First-principles data

HSE06 predicts that C10H26Co3N4O20P4 (space group P-1) has a calculated direct band gap of 4.83 eV.
r²SCAN with HSE06 band edges gives a Sn-on-As substitution (Sn_As) in zinc-blende AsGa (space group F-43m, cubic) a N_unpaired (q = 0) of 1 and a N_unpaired (q = -1) of 0.00.